First-principles data

cubic CuHfInRh (F-43m) by r²SCAN => DOS at the Fermi level 0.55 per eV per atom
rhombohedral PSi (R3m) by diffusion Monte Carlo on cohesion (with LDA's fixed nodes) => cohesive energy E_coh from diffusion quantum Monte Carlo 4.18 eV per atom
monoclinic CaGeO5Si (C2/c), Si_{Ge} by DD-RSH-CAM => (+/2+) double donor level above the valence band 0.63 eV, (+/2+) double donor level below the conduction band 7.06 eV, (0/+) donor level above the valence band 2.09 eV, (0/+) donor level below the conduction band 5.60 eV
Hf5Cu3 (P4/mmm) by r²SCAN => average Bader volume of Hf 17.4 Å^3, average Bader volume of Cu 18.5 Å^3